Simulation summary

crystal & space group & functional & longitudinal speed of sound in a polycrystal [km/s] & transverse speed of sound in a polycrystal [km/s] & elastic Debye temperature [K] \\
\hline
ZnAl$_2$Mo$_3$V$_6$ & Immm & HSE06 & 6.312 & 2.914 & 406.4 \\